First-principles data

r²SCAN run on FeHf8Sb5Ti2 [I422] finished: conventional cell volume = 646.7 Å³, number of atoms in the cell = 32